DFT results

Within evGW0@r²SCAN, ordered In0.5Al0.5N in R3m is found to have a theoretical E_gap of 2.0 eV. As measured, In0.5Al0.5N (alloy, wurtzite, P63mc) has an optical gap of 2.56 eV (film, sputtered on sapphire, degenerate n-type 10^20-10^21 cm-3, Burstein-Moss shifted).
Ga4 La3 Pt2 in C2/m was studied in r2SCAN meta-GGA, where its PDOS(EF) of lanthanum 5d orbitals per eV per atom of La equals 0.43, its PDOS(EF) of lanthanum 4f orbitals per eV per atom of La equals 0.066, its PDOS(EF) of platinum 5d orbitals per eV per atom of Pt equals 0.14, its PDOS(EF) of gallium 4s orbitals per eV per atom of Ga equals 0.020 and its PDOS(EF) of gallium 4p orbitals per eV per atom of Ga equals 0.28.
As4 Cd3 P4 Zn1 in P1 was studied in PET-MAD-S 1.6 (machine-learned potential), where its shear modulus (VRH average) equals 23.79 GPa, its E_VRH equals 60.36 GPa, its maximum zone-centre phonon frequency ω_max of the modelled cell equals 358.3 1/cm, its mixing enthalpy with respect to I212121 CdAsP and I212121 ZnAsP equals 7.635 meV atom⁻¹, its Poisson's ratio from the Hill-averaged bulk and shear moduli equals 0.268 and its polycrystalline longitudinal sound velocity equals 3.890 km s⁻¹.
Within HSE06+D3, zinc-blende cadmium telluride is found to have a theoretical E_gap of 1.7 eV. In experiments on CdTe (F-43m), the band gap is 1.56 eV (0 K).